r2SCAN with spin–orbit coupling predicts that orthorhombic Rh$_{8}$Ca$_{3}$B$_{6}$ (Fmmm) (remark: The undoped crystal's own electrons and holes change the coefficient by 10 μV/K or more up to 10²¹ per cm³ at 300 K, up to 10²¹ at 600 K and up to 10²¹ at 900 K, and the second set's often at heavier doping and lower temperature too. Those values, of which some even have their sign reversed, hang on the overlap, and on giving electrons and holes the same relaxation time. r2SCAN can close a real gap) has an intrinsic electrical conductivity in the c direction divided by the relaxation time at 300 K of 210 ×10¹⁸ per Ω m s, an intrinsic electrical conductivity in the c direction divided by the relaxation time at 600 K of 210 ×10¹⁸ per Ω m s and an intrinsic electrical conductivity in the c direction divided by the relaxation time at 900 K of 200 ×10¹⁸ per Ω m s.
HSE06 with spin–orbit coupling gives triclinic Ge$_{3}$Si$_{13}$ (P1) a ratio of electrical conductivity to relaxation time along the highest-conductivity axis at 600 K without doping of 0.00038 ×10¹⁸ per Ω m s, a ratio of electrical conductivity to relaxation time along the highest-conductivity axis at 900 K without doping of 0.022 ×10¹⁸ per Ω m s, a σ$_{2}$/τ (undoped, 600 K) of 0.00035 ×10¹⁸ per Ω m s, a σ$_{2}$/τ (undoped, 900 K) of 0.021 ×10¹⁸ per Ω m s, an undoped σ/τ along the least conducting axis at 600 K of 0.00035 ×10¹⁸ per Ω m s and an undoped σ/τ along the least conducting axis at 900 K of 0.020 ×10¹⁸ per Ω m s.
HSE06 with spin–orbit coupling gives monoclinic BeAs$_{2}$ (P2$_{1}$/c) a ratio of electrical conductivity to relaxation time along the highest-conductivity axis at 900 K without doping of 0.0061 ×10¹⁸ per Ω m s, a σ$_{2}$/τ (undoped, 900 K) of 0.0015 ×10¹⁸ per Ω m s and an undoped σ/τ along the least conducting axis at 900 K of 0.00052 ×10¹⁸ per Ω m s.
r2SCAN with spin–orbit coupling predicts that orthorhombic Sr$_{4}$SbNTe (Cmcm) (remark: The undoped crystal's own electrons and holes change the coefficient by 10 μV/K or more up to 10¹⁹ per cm³ at 900 K, and the second set's often at heavier doping and lower temperature too. Those values hang on the gap, and on giving electrons and holes the same relaxation time. r2SCAN usually makes a gap too narrow. HSE06 gives these bands a gap of 1.09 eV) has an intrinsic electrical conductivity divided by the relaxation time at 600 K of 0.0043 ×10¹⁸ per Ω m s and an intrinsic electrical conductivity divided by the relaxation time at 900 K of 0.079 ×10¹⁸ per Ω m s.